DFT results

Calculations on RbKCaO2 (I4mm) with GGA-PBEsol yield a cell volume V of 243.5 Å³ and a number of formula units Z of 2.

With r²SCAN+rVV10, we obtain for Be$_2$AsN$_3$ (Cmc2$_1$, No. 36) a cell volume V (Z = 4) of 205.0 Å³ and a volume per atom of 8.540 Å³.